Computed values

## LiCeON in P4/nmm, no. 129, no spin
r2SCAN+rVV10 results
density: 6.05 g/cm^3
cohesive energy per atom: 5.32 eV per atom

## Cs2NaAgH4 in I-4, no. 82
r²SCAN results
density: 3.91 g/cm^3
ΔE vs. competing phases: 19 meV per atom
cohesive energy per atom: 2.02 eV per atom

## ThHf2B6 in P6/mmm, no. 191
r²SCAN results
density: 10.95 g/cm^3
ΔE vs. competing phases: 24 meV per atom
cohesive energy per atom: 7.08 eV per atom
DOS at E_F: 0.11 per eV per atom

## Na3GaGeO5 in Pna2_1, no. 33
r²SCAN results
atomic volume: 13.5 Å^3/atom